## monoclinic Al2Se2S (Cm), on the lattice of Ga2Se2S
GW (G0W0@r2SCAN) results
calculated band gap: 3.5 eV

## monoclinic Sc6SbAs3P2 (C2/m)
r2SCAN meta-GGA results
calculated band gap: 0.0 eV

## Cd31SnSe24S8 (Cm)
HSEsol results
calculated band gap: 1.5 eV

## Si0.245Ge0.755 (Fd-3m), random alloy
HSE06 hybrid DFT results
calculated band gap: 1.1 eV

## Ti3GaC (Cmcm), -0.8% uniaxial strain along [001]
DFT-LDA results
calculated band gap: 0.0 eV

## trigonal SnPb5S5Te (P3m1), -1% biaxial strain in the (11-20) plane
DFT-LDA results
calculated band gap: 0.0 eV

## monoclinic CeLiCsBr5 (C2/c)
r2SCAN+U results
calculated band gap: 2.1 eV

## rutile tin(IV) oxide (P4_2/mnm), -0.8% uniaxial strain along [110]
HSE06 hybrid DFT results
calculated band gap: 3.0 eV
experiment: SnO2 (P42/mnm): band gap = 3.6 eV (n-type)

## tetragonal PtCoTeO6 (P4_2nm)
r2SCAN+U results
calculated band gap: 0.9 eV

## HgCdI4 (P-4m2)
r2SCAN+rVV10 results
calculated band gap: 1.9 eV

## MgCd2Se3 (Cmc21), -1% biaxial strain in the (001) plane
LAK results
calculated band gap: 2.1 eV

## triclinic C4H5BrClN3 (P-1), +4.5% biaxial strain in the (001) plane, other dimensions held
HISS results
calculated band gap: 4.1 eV

## cubic ZrTlAg3S4 (P-43m), +1% biaxial strain in the (001) plane
rMGGAC results
calculated band gap: 2.4 eV

## orthorhombic V6B3C (Amm2)
GGA-PBEsol results
calculated band gap: 0.0 eV

## tetragonal K2AlF5 (dipotassium pentafluoroaluminate) (P4/mmm)
HSE06 hybrid DFT results
calculated band gap: 8.7 eV

## triclinic SnAg2BaTeS3 (P1)
HSE06 hybrid DFT results
calculated band gap: 1.3 eV